Simulation summary

BaNi2Ge (barium nickel germanide) (#194) by HISS -> volume 20.1 Å³/atom
Ag4S2F (#63) by r²SCAN -> volume 17.8 Å³/atom